Calculated properties

r2SCAN+U and HSE06 predicts that monoclinic ZrV(PO<sub>4</sub>)<sub>2</sub> (#12) has a strongest IR peak position of 886 cm^-1, an intensity of the strongest IR band of 2959 km/mol, a summed IR intensity ΣI_IR of 11430 km/mol and a highest infrared-active longitudinal optical mode frequency of 1250 cm^-1.